TiAl3-type VPt3 / HSE / unit cell volume 118.9 Å³ / number of formula units Z 2 / volume per atom 14.86 Å³
Al2PBi (space group I-42d, no. 122) / PET-OMAD-S (machine-learned potential) / unit cell volume 404.8 Å³ / number of atoms in the cell 16 / volume per atom 25.30 Å³